According to BSE on r²SCAN, baddeleyite-type TaON has a linear dichroism of the N K edge of 1.29 Mb and a depth of the N K edge's first peak under the conduction band by the Bethe-Salpeter equation of -1.0 eV.